{"compound": "GeHfNiSi", "space_group": "No. 129", "method": "DFT-r2SCAN", "density of states within about 0.2 eV of the Fermi energy [states/eV per atom]": 0.505}
{"compound": "CGe₇", "space_group": "No. 8", "method": "rVV10", "density of states within about 0.2 eV of the Fermi energy [states/eV per atom]": 0.135}
{"compound": "Ag₂Ga₂Zn₃", "space_group": "No. 12", "system": "(1 0 0) surface plane, 4.3 Å slab", "method": "DFT-r2SCAN", "remark": "doubtful", "density of states within about 0.2 eV of the Fermi energy [states/eV per atom]": 0.411}
{"compound": "In₃LaPt", "space_group": "No. 107", "system": "(001) plane strained biaxially by +1%", "method": "DFT-HSE06", "density of states within about 0.2 eV of the Fermi energy [states/eV per atom]": 0.386, "total energy per atom referenced to zero strain [meV/atom]": 1.050, "mean in-plane stress (negative in compression) [GPa]": 0.669}
{"compound": "HfN₄WZr₂", "space_group": "No. 10", "method": "DFT (LDA)", "density of states within about 0.2 eV of the Fermi energy [states/eV per atom]": 0.334}
{"compound": "CHf₃N₃Zr", "space_group": "No. 221", "system": "+1.6% equibiaxial strain in (110), other strain components zero", "method": "DFT-HSE06", "density of states within about 0.2 eV of the Fermi energy [states/eV per atom]": 0.223, "total energy per atom referenced to zero strain [meV/atom]": 12.30, "mean in-plane stress (negative in compression) [GPa]": 10.04}
{"compound": "ReS₄Sn", "space_group": "No. 12", "system": "pressure: 6 GPa", "method": "DFT-HSE06", "density of states within about 0.2 eV of the Fermi energy [states/eV per atom]": 0.312, "near-EF spin polarization [%]": 15.48, "largest local spin magnetic moment μ_spin [Bohr magnetons]": 0.812}
{"compound": "CInVZr", "space_group": "No. 164", "method": "MS-PBEl", "density of states within about 0.2 eV of the Fermi energy [states/eV per atom]": 0.555}
{"compound": "LaP₂Pt₂Sr", "space_group": "No. 164", "system": "+2% equibiaxial strain in (0001), other strain components zero", "method": "DFT-r2SCAN", "density of states within about 0.2 eV of the Fermi energy [states/eV per atom]": 0.206, "mean in-plane stress (negative in compression) [GPa]": 5.625}
{"compound": "CdGa₃", "space_group": "No. 65", "method": "DFT-r2SCAN", "density of states within about 0.2 eV of the Fermi energy [states/eV per atom]": 0.342}
{"compound": "Mo₂V", "space_group": "No. 63", "method": "DFT-r2SCAN", "density of states within about 0.2 eV of the Fermi energy [states/eV per atom]": 0.539, "Drude ħω_p (rms average over x, y and z) [eV]": 7.047, "directionally averaged resistivity–mean free path product [10⁻¹⁶ Ω m²]": 7.449}
{"compound": "Ag₂CaCd₂", "space_group": "No. 139", "system": "at the lattice parameters of CaAu₂Ag₂", "method": "MS2", "density of states within about 0.2 eV of the Fermi energy [states/eV per atom]": 0.448}
{"compound": "HfPbSe3Te", "space_group": "P3m1", "system": "+0.8% biaxial strain in the (0001) plane", "method": "HSE06+D3(BJ)", "density of states within about 0.2 eV of the Fermi energy [states/eV per atom]": 0.100, "total energy per atom referenced to zero strain [meV/atom]": 1.245, "mean in-plane stress (negative in compression) [GPa]": 0.893}
{"compound": "Co₃Ni₄", "space_group": "No. 139", "system": "uniaxial strain ∥ [001]: +2.4%", "method": "r²SCAN-L", "density of states within about 0.2 eV of the Fermi energy [states/eV per atom]": 1.035, "near-EF spin polarization [%]": -72.30, "largest local spin magnetic moment μ_spin [Bohr magnetons]": 1.751}
{"compound": "Ba₂CaFeO₆", "space_group": "No. 225", "method": "DFT-PBEsol", "density of states within about 0.2 eV of the Fermi energy [states/eV per atom]": 0.435, "near-EF spin polarization [%]": -91.66, "isotropic shear modulus μ (Hill approximation) [GPa]": 60.04, "modulus of elasticity (Hill average) [GPa]": 154.5, "elastic constant C11 [GPa]": 230.3, "elastic constant C12 [GPa]": 65.56}
{"compound": "Cu2Au", "space_group": "Immm", "system": "on the lattice of Pd2Au", "method": "DFT-PBEsol", "density of states within about 0.2 eV of the Fermi energy [states/eV per atom]": 0.311, "average Fermi velocity [10⁵ m/s]": 9.459, "Drude ħω_p (rms average over x, y and z) [eV]": 7.377, "directionally averaged resistivity–mean free path product [10⁻¹⁶ Ω m²]": 9.480}
{"compound": "Zr3Ga", "space_group": "Pm-3m", "method": "DFT-HSE06", "density of states within about 0.2 eV of the Fermi energy [states/eV per atom]": 0.523, "average Fermi velocity [10⁵ m/s]": 4.523}
{"compound": "MoS₄Sn", "space_group": "No. 8", "system": "at the lattice parameters of SnMoSe₄", "method": "r²SCAN+rVV10", "density of states within about 0.2 eV of the Fermi energy [states/eV per atom]": 0.298}
{"compound": "BiErPt", "space_group": "No. 216", "method": "WC", "remark": "doubtful: the run may have ended in a false, metastable or unconverged electronic or spin state", "density of states within about 0.2 eV of the Fermi energy [states/eV per atom]": 6.061, "average Fermi velocity [10⁵ m/s]": 0.379, "near-EF spin polarization [%]": -94.40, "largest local spin magnetic moment μ_spin [Bohr magnetons]": 2.572}
{"compound": "C₂TaW₂", "space_group": "No. 71", "method": "r²SCAN+D3(BJ)", "density of states within about 0.2 eV of the Fermi energy [states/eV per atom]": 0.310}
{"compound": "AuBa₂", "space_group": "No. 164", "system": "+4.5% [112̄0]/[0001] shear strain", "method": "DFT-r2SCAN", "density of states within about 0.2 eV of the Fermi energy [states/eV per atom]": 0.836, "average Fermi velocity [10⁵ m/s]": 4.225, "total energy per atom referenced to zero strain [meV/atom]": 1.257, "shear stress τ [GPa]": 0.178}
{"compound": "AgCoSc₂", "space_group": "No. 123", "method": "DFT-r2SCAN", "density of states within about 0.2 eV of the Fermi energy [states/eV per atom]": 0.595, "average Fermi velocity [10⁵ m/s]": 4.742, "near-EF spin polarization [%]": 19.01, "largest local spin magnetic moment μ_spin [Bohr magnetons]": 1.381}
{"compound": "CuO", "space_group": "No. 131", "system": "+3% [001]/[100] shear strain", "method": "DFT-r2SCAN", "density of states within about 0.2 eV of the Fermi energy [states/eV per atom]": 0.539, "average Fermi velocity [10⁵ m/s]": 3.055, "total energy per atom referenced to zero strain [meV/atom]": 0.224, "shear stress τ [GPa]": 0.249}
{"compound": "ordered RuGa₀.₅Al₀.₅", "space_group": "No. 225", "system": "at the lattice parameters of Co₂GaAl", "method": "DFT-r2SCAN", "density of states within about 0.2 eV of the Fermi energy [states/eV per atom]": 0.632, "average Fermi velocity [10⁵ m/s]": 6.191}
{"compound": "Co₅NbTi₄", "space_group": "No. 123", "system": "pressure: 4.5 GPa", "method": "r²SCAN+rVV10", "density of states within about 0.2 eV of the Fermi energy [states/eV per atom]": 0.582, "near-EF spin polarization [%]": 63.41, "largest local spin magnetic moment μ_spin [Bohr magnetons]": 1.517}
{"compound": "Ag₂AlAuSc₄", "space_group": "No. 166", "method": "DFT (LDA)", "density of states within about 0.2 eV of the Fermi energy [states/eV per atom]": 0.847}
{"compound": "TiRhPtCu", "space_group": "Pmmm", "system": "at 6 GPa", "method": "DFT (LDA)", "density of states within about 0.2 eV of the Fermi energy [states/eV per atom]": 0.201, "average Fermi velocity [10⁵ m/s]": 4.281}
{"compound": "HgTi", "space_group": "No. 129", "method": "DFT-r2SCAN", "remark": "doubtful", "density of states within about 0.2 eV of the Fermi energy [states/eV per atom]": 0.769, "average Fermi velocity [10⁵ m/s]": 3.608}
{"compound": "Pt₄Ti₃", "space_group": "No. 139", "system": "uniaxial strain ∥ [100]: +1.6%", "method": "LDA (VWN)", "density of states within about 0.2 eV of the Fermi energy [states/eV per atom]": 0.784}
{"compound": "AgGa₂Pt₂", "space_group": "No. 164", "system": "at the lattice parameters of Pt₂ZnGa₂", "method": "rev-vdW-DF2", "density of states within about 0.2 eV of the Fermi energy [states/eV per atom]": 0.321}
{"compound": "AgCu₂Ru", "space_group": "No. 10", "system": "(001) plane strained biaxially by +3.6%", "method": "DFT-PBEsol", "density of states within about 0.2 eV of the Fermi energy [states/eV per atom]": 0.570, "average Fermi velocity [10⁵ m/s]": 4.296, "total energy per atom referenced to zero strain [meV/atom]": 36.29, "mean in-plane stress (negative in compression) [GPa]": 11.05}
{"compound": "Al₄CoCu₄Ni", "space_group": "No. 8", "system": "pressure: 3 GPa", "method": "DFT-r2SCAN", "density of states within about 0.2 eV of the Fermi energy [states/eV per atom]": 0.502}